Calculated properties

BaGd2ZnO5 (Pnma); revPBE; Gd spin moment 6.81 Bohr magnetons